According to r2SCAN, TiMn (Pm-3m) has an average Bader volume per Ti atom of 10.6 Å³ and an average Bader volume per Mn atom of 17.2 Å³. According to r²SCAN+U, CrFeMnO4 (P4122, #91) has an average Bader volume per Mn atom of 11.7 Å³, an average Bader volume per Fe atom of 7.7 Å³, an average Bader volume per Cr atom of 7.7 Å³ and an average Bader volume per O atom of 12.4 Å³.